Crystal & Space group & Theory & Result \\
\hline
Mn$_2$CoNiGe$_2$ & Pmc2$_1$, #26 & r²SCAN & unit cell volume 160.8 Å³; number of formula units Z 2 \\
Ce$_4$Si$_3$S$_{12}$ & R3c, #161 & r²SCAN & unit cell volume (hexagonal axes) 2584 Å³; number of atoms in the cell 114 \\
Pb$_2$MgWO$_6$ (lead magnesium tungstate) & Pmn2$_1$, #31 & r²SCAN & unit cell volume (Z = 2) 260.2 Å³ \\
β-lithium antimonide & - & GGA-PBEsol & unit cell volume 273.0 Å³; number of atoms in the cell 16 \\
TiRuRh$_6$ & P4/mmm, #123 & r²SCAN & unit cell volume 111.0 Å³; number of formula units Z 1 \\
Er$_2$NiGe & P2$_1$/m, #11 & r²SCAN & unit cell volume 166.2 Å³; number of atoms in the cell 8; volume per atom 20.77 Å³ \\
Ag$_3$CrS$_4$ & I-42m, #121 & r²SCAN & unit cell volume 348.5 Å³; number of atoms in the cell 16; volume per atom 21.78 Å³ \\
Hf$_2$PbSiO$_8$ & Cmm2, #35 & PET-OMat-S (machine-learned potential) & unit cell volume (Z = 2) 284.9 Å³; volume per atom 11.87 Å³ \\
Rb2Te5 & C2/m & MS1 & unit cell volume (Z = 2) 569.5 Å³ \\
TaSnS$_2$ & P6$_3$/mmc, #194 & r²SCAN & unit cell volume 167.9 Å³; number of formula units Z 2; volume per atom 20.99 Å³ \\
SiC$_3$ & P-4m2, #115 & GGA-PBEsol & unit cell volume 31.67 Å³; number of atoms in the cell 4; volume per atom 7.918 Å³ \\
La$_2$NiInO$_6$ & P2$_1$/c, #14 & r2SCAN+U & unit cell volume (20 atoms) 259.2 Å³ \\
ZnInAsS & R3m & GGA-PBEsol & unit cell volume (hexagonal axes) 286.6 Å³; number of formula units Z 3; volume per atom 23.89 Å³ \\
HfAgCu & P4/mmm & WC & unit cell volume 97.07 Å³; number of formula units Z 2 \\
Ag11ZnV12F72 & C2/m & r²SCAN & unit cell volume (Z = 2) 2863 Å³ \\
Sc$_2$Mg$_2$Zr & I4/mmm, #139 & r²SCAN & unit cell volume 232.6 Å³; number of atoms in the cell 10; volume per atom 23.26 Å³ \\
LiNiF$_3$ & R-3c, #167 & r²SCAN & unit cell volume (hexagonal axes) 309.3 Å³; number of formula units Z 6 \\
Hg2Mg3ZnSSe5 & Cm & PET-OMAD-S (machine-learned potential) & unit cell volume 617.4 Å³; number of formula units Z 2 \\
SnSi$_3$ & P-3m1, #164 & PET-OMAD-S (machine-learned potential) & unit cell volume 186.0 Å³; number of formula units Z 2 \\
tetragonal BiOI & P4/nmm & rev-vdW-DF2 & unit cell volume (6 atoms) 148.9 Å³ \\
TaWCN & Cm, #8 & GGA-PBE & unit cell volume (Z = 2) 86.34 Å³ \\
BaSrHf2O6 & P4/mmm & r²SCAN & unit cell volume 141.3 Å³; number of formula units Z 1 \\
YbMn$_2$As$_2$ & P-3m1, #164 & r²SCAN & unit cell volume (5 atoms) 103.5 Å³ \\
Li$_9$Fe$_{10}$Se$_{12}$S$_8$ & I-4, #82 & r2SCAN+rVV10 & unit cell volume (Z = 2) 1671 Å³; volume per atom 21.42 Å³ \\